- monoclinic Nd₂NiMnO₆ (space group #14), T = 300 K: r2SCAN+U phonon thermal conductivity along the a axis 6.4 W/(m K), LTC along the b-axis 5.0 W/(m K), phonon thermal conductivity parallel to c 6.5 W/(m K)
- SnGe2C (space group R3m), -1% biaxial strain in the (0001) plane: PET-OMAD-S (machine-learned potential) average volume per atom 18.8 Å3/atom
- rhombohedral Mg₄AgZn₃ (space group #166): DFT (r2SCAN) Ag 4d PDOS per atom integrated over occupied states 9.9, Ag 4d-band center vs. EF (occupied states) -5.60 eV, Zn 3d PDOS per atom integrated over occupied states 10, Zn 3d-band center vs. EF (occupied states) -7.73 eV
- α-niobium dioxide, Li in an interstitial position: DFT (r2SCAN) (remark: may include the filling of a band) Li binding energy (one added atom) 0.80 eV, insertion voltage for a single Li atom 0.80 V
- monoclinic NaAgPuS₃ (space group #11): DFT (r2SCAN) Vzz at the Na nucleus 0.31 ×10²¹ V/m², EFG asymmetry parameter η at the Na site 0.30, Na quadrupolar coupling constant CQ (absolute value) 0.781 MHz, maximum sodium nuclear quadrupole resonance (NQR) frequency 0.397 MHz, Vzz at the Ag nucleus -6.38 ×10²¹ V/m², EFG asymmetry parameter η at the Ag site 0.18
- orthorhombic La₂InGaSe₅ (space group #36): r2SCAN+rVV10 average electron effective mass 0.36 m_e
- CaGeP2O8 (space group C2/c): DFT (r2SCAN) (remark: doubtful: it includes the strain energy of another functional's geometry) formation energy per atom -2.57 eV atom⁻¹
- Ag2HgGeTe2S2 (space group C2): r2SCAN+rVV10 shifted to the HSE06 gap refractive index at 589 nm for light polarized nearly perpendicular to the ab plane 3.21, b-axis refractive index at 589 nm 3.24, principal refractive index at 589 nm (9° from a) 3.67